HSE06 gives H at an interstitial site (H(i)) in Ag2CdGeTe3Se in Cm a trap level Et − Ev (1+/0) of 0.63 eV and a trap depth Ec − Et (1+/0) of 0.01 eV. r²SCAN predicts that NdRhCu in Imma has a formation energy of -0.49 eV per atom. r²SCAN+U predicts that SrMnIrO6 in P312 (at 600 K) has a median heat-carrier MFP of 13 nm, a median group velocity vg of the heat carriers of 2.7 km/s and a thermal-conductivity-weighted median phonon lifetime of 5.3 ps. r²SCAN gives Hf2NbHgB4 in P3m1 a net spin moment of 0.00 Bohr magnetons per atom. rVV10 predicts that indium monoselenide in C2/m (under biaxial strain of +1.5% in the (100) plane, other dimensions fixed) (remark: doubtful: it relaxed to a cell whose proportions differ from the given one's by over 8%) has a lowest zone-center optical phonon frequency (negative if imaginary) of 51.80 1/cm. r²SCAN+U predicts that CoAlO3 in R-3 (remark: without LO-TO splitting) has a highest Γ-point phonon frequency of 749 1/cm. r²SCAN gives La6Mg23Sb in Fm-3m an unscreened Drude plasma frequency ħω_p of 1.92 eV, a lowest bulk plasmon energy of 11.09 eV, a quasi-static Q_LSPR (−ε1/ε2) at 633 nm of 0.61, a solar absorptance of an opaque sample of 34 %, a light transmittance τv of a 10 nm layer of 26 % and an avg. Im ε_inter for λ from 800 to 2500 nm of 53. r²SCAN+rVV10 predicts that Cs2SrCaCl6 in Fm-3m has an average volume of cesium atoms by Bader partitioning of 41.4 Å³, an average volume of strontium atoms by Bader partitioning of 17.7 Å³, an average volume of calcium atoms by Bader partitioning of 12.5 Å³ and an average volume of chlorine atoms by Bader partitioning of 36.1 Å³. r²SCAN gives BaNiRuP2 in I-4m2 a saturation magnetization of 0.064 T and a spin polarization at the Fermi level of 26 %. r²SCAN gives KV2S2O in P4/mmm (+1.6% biaxial strain in the (001) plane) a net spin moment of 0.00 Bohr magnetons per atom. HSE06 gives Cs2Sn2Se3 in P-1 a calculated energy band gap of 1.82 eV. r²SCAN+U gives the (001) surface of CoFeO(PO4) in Pnma (ending in 2 O over Fe) a surface energy γ of 0.79 J/m^2. r²SCAN+U gives TlAg2CrF8 in P2/m a magnitude of ms(Cr) with SOC of 2.38 Bohr magnetons. r²SCAN predicts that NiPt in Pmmn has an ε2 at 0.5 eV excluding the intraband (Drude) term of 65, an ε2 at 0.75 eV excluding the intraband (Drude) term of 50, an ε2 at 1 eV excluding the intraband (Drude) term of 44, an ε2 at 1.25 eV excluding the intraband (Drude) term of 39, an ε2 at 1.5 eV excluding the intraband (Drude) term of 34 and an ε2 at 2 eV excluding the intraband (Drude) term of 24. PBEsol predicts that MgDy2Co2 in Immm (P = 1.5 GPa) has an electronic DOS in a window of about ±0.2 eV centered on the Fermi energy of 2.962 states/eV per atom, a spin polarization near the Fermi level of -79.06 % and a largest local magnetic moment (spin contribution) of 4.753 Bohr magnetons. r²SCAN gives Sr2Cu3In in Fmmm a width of the energy range where the principal components of Re ε differ in sign of 0.00 eV and an avg. Im ε_inter for λ from 800 to 2500 nm of 33.